## LaVO4 [P21/c]
r2SCAN meta-GGA results
a-axis lattice thermal conductivity at 300 K (r2SCAN, phonon BTE): 2.63 W/(m·K)
b-axis lattice thermal conductivity at 300 K from the Boltzmann transport equation with r2SCAN: 2.13 W/(m·K)
lattice thermal conductivity κ$_{L}$ in the c direction at 300 K from the phonon BTE with the r2SCAN functional: 2.38 W/(m·K)
thermal-conductivity-weighted median phonon mean free path at 300 K from r2SCAN BTE calculations: 10.9 nm
Tr(κ$_{L}$)/3 of the isotopically pure material at 300 K (BTE, r2SCAN functional): 2.27 W/(m·K)
four-phonon scattering rate of heat-carrying phonons normalized to their total rate at 300 K (Boltzmann equation, r2SCAN functional): 9.1 %

## orthorhombic SnGeSi$_{6}$ [Pmm2], applied [010]–[001] shear of +1.5%
PBE0 results
theoretical E$_{g}$^dir: 1.529 eV